First-principles data

## Mo₂Ga₂C (molybdenum gallium carbide) in P6₃/mmc, hexagonal, substitutional Al impurity at the Mo site, 25% Al doping
DFT-r2SCAN results
DOS within ~0.4 eV of EF: 0.360 states/eV per atom

## B-type Sc2O3 in C2/m, neutral Sc vacancy, site 4i at 0.14 0 0.49, Sc-rich
DFT-r2SCAN results
defect formation energy: 12.77 eV

## MnH₂Cl₆ in C2/c, monoclinic
r2SCAN+U+rVV10 results
⟨q_Bader⟩(Mn): 1.64 e
⟨q_Bader⟩(H): 0.36 e
⟨q_Bader⟩(Cl): -0.39 e

## MgSc₂InN (magnesium scandium indium nitride) in P4/mmm, tetragonal
DFT-PBEsol results
lowest zone-center optical phonon frequency (negative if imaginary): 152.3 cm⁻¹

## Li₂CN₂ in I4/mmm, tetragonal, holes
HSE06 with spin–orbit coupling results
Seebeck coefficient at 600 K and a carrier concentration of 1e+18 cm⁻³: 706 uV/K
Seebeck coefficient at 600 K and a carrier concentration of 1e+19 cm⁻³: 508 uV/K
Seebeck coefficient at 600 K and a carrier concentration of 1e+20 cm⁻³: 312 uV/K
Seebeck coefficient at 600 K and a carrier concentration of 1e+21 cm⁻³: 135 uV/K

## TlInF₂ (thallium indium fluoride) in Imma, orthorhombic
r2SCAN+rVV10+SOC results
remark: doubtful: the cell and its end members may not have kept one structure
ΔH_mix relative to TlF (P4/nmm) and InF (P4/nmm): -6.876 meV per atom

## Tl₂O (thallium oxide) in R3̄m, rhombohedral
HSE06 with spin–orbit coupling results
thermopower S (undoped, T = 600 K): -202 uV/K
thermopower S (undoped, T = 900 K): -163 uV/K

## ZnCoIrO6 in P-31c
r2SCAN+U results
Pugh ratio (K/G): 2.31
speed of longitudinal sound waves: 5.74 km s⁻¹
transverse speed of sound: 3.01 km s⁻¹
Debye-averaged speed of sound: 3.37 km s⁻¹
Debye temperature: 463 K
lower limit of lattice thermal conductivity: 1.4 W/m-K

## Rb₃PbNi₂F₉ (rubidium lead nickel fluoride) in P3̄m1, trigonal
DFT-HSE06 results
magnitude of the largest Ni magnetic moment within atomic spheres: 1.75 μB

## CsFePdF₆ (cesium iron palladium fluoride) in P312, trigonal
r2SCAN+U results
depth of the other spin channel's band edge below the valence band maximum: 0.26 eV
opposite-spin conduction band edge above the CBM: 0.31 eV

## a-B–N–H (37 at.% B, 31 at.% N and 32 at.% H, density 2.618 g/cm³)
r2SCAN+rVV10 results
remark: a learned potential made the glass; the glass is under strong stress
high-frequency relative permittivity (ε∞): 4.79
static dielectric constant: 7.86

## alpha-ZrSi
DFT-r2SCAN results
σ_abs/V for a small spherical nanoparticle in water at λ = 400–700 nm: 14 μm²/μm³
σ_abs/V for a small spherical nanoparticle in water at λ = 700–1350 nm: 4.9 μm²/μm³

## C₁₀H₁₂O₃N₂ in P1, triclinic
r2SCAN+rVV10 shifted to the HSE06 gap results
refractive index at 589 nm at 22° to the c axis: 1.53
RI at 589 nm (vibration direction 45° from a): 1.63
refractive index at 589 nm in a direction 35° from the b axis: 1.68

## ZrBi2 in C2/m
r2SCAN+rVV10 results
density of states at the Fermi level with spin-orbit coupling: 0.28 per eV per atom

## Ca₂V₂O₇ (calcium vanadium oxide) in C2/m, monoclinic, (110) face, outermost layer 2 O, subsurface Ca, from the bulk band edges
DFT-r2SCAN results
surface electron affinity (EA): 3.59 eV

## CsHoS₂ (cesium holmium sulfide) in R3̄m, rhombohedral
r2SCAN+rVV10 results
vibrational Helmholtz energy A_vib at 50 K: 28 meV per atom
vibrational Helmholtz energy A_vib at 100 K: 22 meV per atom
vibrational Helmholtz energy A_vib at 200 K: 0.0 meV per atom
vibrational Helmholtz energy A_vib at 298 K: -34 meV per atom
vibrational Helmholtz energy A_vib at 600 K: -180 meV per atom
vibrational Helmholtz energy A_vib at 1000 K: -433 meV per atom

## LaAuGe₂ (lanthanum gold germanide) in Cmcm, orthorhombic
DFT-r2SCAN results
σ_abs/V for a small spherical nanoparticle in water at λ = 400–700 nm: 16 μm²/μm³
σ_abs/V for a small spherical nanoparticle in water at λ = 700–1350 nm: 5.1 μm²/μm³

## KErO₂ (potassium erbium oxide) in R3̄m, rhombohedral, holes
DFT-HSE06 results
maximum PF/τ at 300 K: 30 ×10¹⁰ W/(m K² s)
maximum PF/τ at 600 K: 53 ×10¹⁰ W/(m K² s)
maximum PF/τ at 900 K: 63 ×10¹⁰ W/(m K² s)

## Rb₃Tl₃PbO₈ (rubidium thallium lead oxide) in R3̄m, rhombohedral
DFT-r2SCAN results
formation energy: -1.12 eV/atom

## M-type GdTaO₄, neutral Gd vacancy defect, Gd-rich conditions
DFT-r2SCAN results
E_f (unrelaxed): 16.71 eV
change in total magnetic moment: 6 μB

## Cu₂MgS₂ (copper magnesium sulfide) in P3̄m1, trigonal
DFT-HSE06 results
theoretical smallest valence-to-conduction band separation at the same k-point: 2.25 eV
theoretical fundamental gap including spin–orbit effects: 2.13 eV

## cubic Cr₃B₇O₁₃Br, evaluated at temperature T = 300 K
r2SCAN+U results
cubic anharmonic force as a percentage of the harmonic force at classical thermal displacements: 10
four-phonon scattering as a percentage of all scattering of heat-carrying phonons: 15
coherences' conductivity κC as a percentage of total lattice thermal conductivity: 19

## Y₅ZrSb₆ (yttrium zirconium antimonide) in C2/m, monoclinic
r2SCAN+rVV10 results
second-order elastic constant C46: 23.1 GPa

## intermetallic MnPd₃Cu₄ in Immm, orthorhombic
DFT-r2SCAN results
rigidity modulus: 57.6 GPa
modulus of elasticity: 154 GPa
Poisson's ratio σ: 0.34
density: 9.87 g cm⁻³
bulk modulus: 161 GPa
elastic anisotropy index Aᵁ: 1.0

## tetragonal FePt (101) grown on monoclinic Nb₂O₅ (100)
r2SCAN+rVV10 results
remark: this method failed a lab check: work of separation
ideal work of separation (W_sep): 1.51 J m⁻²

## Sc₈CTe₃S₃ in R3̄m, rhombohedral
DFT-r2SCAN results
imaginary part of the dielectric constant due to interband transitions at 0.5 eV: 26
imaginary part of the dielectric constant due to interband transitions at 0.75 eV: 31
imaginary part of the dielectric constant due to interband transitions at 1 eV: 21
imaginary part of the dielectric constant due to interband transitions at 1.25 eV: 15
imaginary part of the dielectric constant due to interband transitions at 1.5 eV: 10
imaginary part of the dielectric constant due to interband transitions at 2 eV: 7.8

## Sc₈CAs₃Te₄ in R3̄m, rhombohedral
DFT-r2SCAN results
second-order elastic constant C11: 158 GPa
second-order elastic constant C12: 42.1 GPa
second-order elastic constant C13: 51.4 GPa
second-order elastic constant C33: 148 GPa
second-order elastic constant C44: 59.7 GPa
second-order elastic constant C14: -11.3 GPa

## TlHfPSe₆ in P2₁/c, monoclinic
the learned potential PET-MAD, at its own relaxed structure and not DFT's results
mean atomic volume of the MLFF-optimized structure: 30.13 Å3/atom
ML-potential energy of formation for structures optimised with the same potential: -0.642 eV/atom
MLIP energy above competing phases (MLIP-relaxed structures): 36 meV per atom

## LiHf₃N₄ (lithium hafnium nitride) in I4/mmm, tetragonal, (001) face
the study of adsorption in HSE06+D4 (starting from r2SCAN's structures) results
HSE06-D4 Ead of H: -0.482 eV

## β-GeSe₂
r2SCAN+rVV10 and r2SCAN results
strongest infrared line wavenumber: 249 cm⁻¹
absolute infrared intensity of the most intense band: 132 km/mol
ΣI_IR: 422 km/mol
highest polar LO phonon frequency: 335 cm⁻¹

## Mo₃SCl₇ in P3m1, trigonal
DFT-HSE06 results
magnitude of the largest Mo magnetic moment within atomic spheres: 2.06 μB

## intermetallic Pd₉AlIn₂ in Immm, orthorhombic, biaxially strained by +2.4% in the (001) plane
HSEsol results
theoretical band gap: 0.00 eV